With DFT (r2SCAN), we obtain for cubic TaW (#227) a work of adhesion to the (001) face of MgO calculated with the r²SCAN meta-GGA of 0.76 J m⁻².